Simulation summary

With r2SCAN+rVV10, we obtain for monoclinic potassium hexachlorotellurate(IV) (K2TeCl6) a phonon entropy at 50 K of 64.8 J/(mol K), a phonon entropy at 100 K of 157.5 J/(mol K), a phonon entropy at 200 K of 287.1 J/(mol K), a phonon entropy at 298 K of 371.7 J/(mol K), a phonon entropy at 600 K of 524.7 J/(mol K) and a phonon entropy at 1000 K of 639.0 J/(mol K).